First-principles data

## YbOs2Si2 (I4/mmm)
r2SCAN meta-GGA results
hull distance: 0.0 meV per atom
cohesive energy (E_coh): 6.20 eV per atom
density of states at the Fermi level: 1.11 per eV per atom
γ_bare: 13.05 mJ/(mol K²)
density: 12.18 g cm⁻³
heat of formation with spin-orbit effects included: -0.682 eV per atom